Simulation summary

Task: estimate the r²SCAN+rVV10 result for PbPaUS6 (space group P-31c).
Answer: volume of the unit cell (Z = 2) 493.2 Å³

Task: estimate the DFT-r2SCAN result for MnP-type PtSi.
Answer: volume of the unit cell 120.6 Å³ and number of atoms in the cell 8

Task: estimate the PET-OMAD-S (machine-learned potential) result for hexagonal Na3P.
Answer: volume of the unit cell 185.4 Å³ and number of atoms in the cell 8

Q: What does DFT-r2SCAN give for YPdCd2 (space group Cmcm)?
A: The volume of the unit cell is 344.3 Å³, the number of atoms in the cell is 16 and the volume per atom is 21.52 Å³.

Task: estimate the DFT-PBE result for CuGaSe2 (space group I4_1/amd).
Answer: volume of the unit cell 301.0 Å³ and number of atoms in the cell 16

Q: What does DFT (LDA) give for Ga2NAs (space group P3m1)?
A: The volume of the unit cell is 65.74 Å³, the number of formula units Z is 1 and the volume per atom is 16.44 Å³.

Task: estimate the DFT-r2SCAN result for In2MoO3 (space group Pm).
Answer: volume of the unit cell 198.4 Å³ and number of formula units Z 2

Task: estimate the DFT-r2SCAN result for Pb2GeO4 (space group P2_1/c).
Answer: volume of the unit cell 452.5 Å³, number of formula units Z 4 and volume per atom 16.16 Å³

Task: estimate the DFT-r2SCAN result for Ga5NP4 (space group Imm2).
Answer: volume of the unit cell 364.1 Å³ and number of atoms in the cell 20

Task: estimate the OFR2 result for BaIn5 (space group P6/mmm).
Answer: volume of the unit cell 170.5 Å³, number of formula units Z 1 and volume per atom 28.41 Å³

Q: What does DFT-r2SCAN give for ordered HgS0.8Te0.2 (space group R3m)?
A: The volume of the unit cell (hexagonal axes) is 834.1 Å³ and the number of atoms in the cell is 30.

Q: What does DFT-r2SCAN give for NaLi2RhCl6 (space group R3)?
A: The volume of the unit cell (hexagonal axes) is 612.9 Å³ and the number of atoms in the cell is 30.